Simulation summary

CuAlGeS4 in I-4; r2SCAN; low-frequency dielectric constant: 8.3
LuBiO4 in P21/c; r2SCAN; low-frequency dielectric constant: 25.8